First-principles data

Task: estimate the r²SCAN result for Gd4VO4Se4 (#12).
Answer: unit cell volume (26 atoms) 505.7 Å³